Simulation summary

Q: What does r2SCAN+rVV10 give for Br1 C1 La1 in C2/m, monoclinic?
A: The mean plasma frequency within the layers is 3.82 eV.